Simulation summary

| Formula | Space group | Method | Remark | Result |
|---|---|---|---|---|
| zircon (ZrSiO4) | - | BLYP | - | cell volume (24 atoms) 274.6 Å³ |
| Na5Mn2AlF12 | P-1 | r2SCAN+U | - | cell volume 244.8 Å³; number of atoms in the cell 20; volume per atom 12.24 Å³ |
| ZrTaRu2 | Fm-3m | r2SCAN+rVV10 | - | cell volume 260.6 Å³; number of atoms in the cell 16 |
| L12 Au3Ag | Pm-3m | WC | - | cell volume (Z = 1) 68.81 Å³ |
| filled skutterudite PrRu4P12 | - | rev-vdW-DF2 | - | cell volume (34 atoms) 529.4 Å³ |
| Ga5InN6 | C2/m | DFT-PBEsol | - | cell volume (Z = 2) 240.8 Å³ |
| HfSnO4 | Pm | SevenNet-l3i5 (machine-learned potential) | doubtful: it relaxed to a cell whose proportions differ from the given one's by over 8% | cell volume (6 atoms) 71.85 Å³ |
| cubic Laves phase ScCo2 | - | DFT-r2SCAN | - | cell volume (Z = 8) 328.1 Å³; volume per atom 13.67 Å³ |
| Zr6C3O2 | C2/m | HSE12s | - | cell volume 297.8 Å³; number of formula units Z 2 |
| Sc4In3Al | P4/mmm | vdW-DF-cx | - | cell volume (8 atoms) 168.0 Å³ |
| Zn10SSe8Te | Cm | Stillinger-Weber (force field) | - | cell volume 924.0 Å³; number of atoms in the cell 40; volume per atom 23.10 Å³ |
| MgHg2ZnSe4 | I-42m | SevenNet-l3i5 (machine-learned potential) | - | cell volume 898.7 Å³; number of atoms in the cell 32 |
| Li3AsSe4 | I-42m | DFT-r2SCAN | - | cell volume 382.6 Å³; number of atoms in the cell 16 |
| In8N7Sb | Cm | DFT-r2SCAN | doubtful: the k-mesh, or the interpolation on it, may be too coarse | cell volume 556.9 Å³; number of atoms in the cell 32; volume per atom 17.40 Å³ |
| Sb8Se9 | R-3m | r2SCAN+D3(BJ) | - | cell volume (hexagonal axes, Z = 3) 1407 Å³ |
| Cu2ZrP2 | P-3m1 | DFT (LDA) | - | cell volume (Z = 1) 73.66 Å³; volume per atom 14.73 Å³ |
| ScGa2N3 | Cm | PET-MAD-S 1.6 (machine-learned potential) | - | cell volume (Z = 4) 296.7 Å³ |
| YGa3O6 | R3 | DFT-r2SCAN | - | cell volume (hexagonal axes) 320.8 Å³; number of formula units Z 3; volume per atom 10.69 Å³ |
| monoclinic Ba2BiTaO6 | - | PET-OMat-S+D3(BJ) (machine-learned potential) | - | cell volume (20 atoms) 318.6 Å³ |
| Li7AgO4 | P-43m | PBE+D2 | - | cell volume 109.7 Å³; number of atoms in the cell 12; volume per atom 9.139 Å³ |
| AuReO4 | I4_1/a | MACE-MPA-0 (machine-learned potential) | - | cell volume (24 atoms) 369.6 Å³ |
| Al4NP2Bi | Pmm2 | PET-OMAD-S (machine-learned potential) | - | cell volume 155.1 Å³; number of formula units Z 1; volume per atom 19.39 Å³ |
| SrSnO2 | P4mm | PBEsol+D3(BJ) | doubtful: it relaxed to a cell whose proportions differ from the given one's by over 8% | cell volume (4 atoms) 62.57 Å³; volume per atom 15.64 Å³ |
| SrAu5Zn | I-4m2 | MACE-MPA-0 (machine-learned potential) | - | cell volume 282.8 Å³; number of atoms in the cell 14 |